Simulation summary

palladium ditelluride (PdTe₂) [Pnnm] | optB88-vdW | conventional cell volume: 162.4 Å³ | number of atoms in the cell: 6 | volume per atom: 27.06 Å³
ordered BaSe₀.₂₅S₀.₅Te₀.₂₅ [Pmmm] | HSE06 hybrid DFT | conventional cell volume (8 atoms): 293.3 Å³ | volume per atom: 36.66 Å³
Fe₃CrO₆ [R32] | r²SCAN+U | conventional cell volume (hexagonal axes): 1207 Å³ | number of formula units Z: 12
ordered AlAs₀.₈Sb₀.₂ [Imm2] | GFN1-xTB (tight binding) | conventional cell volume (20 atoms): 446.8 Å³ | volume per atom: 22.34 Å³
K₂TaSBr₅ [I4mm] | PET-OMat-S+D3(BJ) (machine-learned potential) | conventional cell volume (18 atoms): 546.9 Å³
Sc₆Sn₂C [Fm-3m] | LAK | conventional cell volume (Z = 4): 767.8 Å³
YGaScInN₄ [Pmm2] | SevenNet-0 (machine-learned potential) | conventional cell volume: 98.95 Å³ | number of atoms in the cell: 8 | volume per atom: 12.37 Å³
La₂CoGaO₆ [P2₁/m] | r²SCAN+U | conventional cell volume: 227.6 Å³ | number of formula units Z: 2
In2Ga4ScAlS12 [P1] | DFT (PBEsol) | conventional cell volume: 405.8 Å³ | number of atoms in the cell: 20 | volume per atom: 20.29 Å³
HFeSe2 [Pnnm] | PET-OMat-S (machine-learned potential) | conventional cell volume (8 atoms): 112.7 Å³
Ru₄CoPtNi₂ [P4/mmm] | DFT (PBEsol) | conventional cell volume: 99.98 Å³ | number of formula units Z: 1
D019 Mg₃Y | HSE06 hybrid DFT | conventional cell volume (8 atoms): 201.5 Å³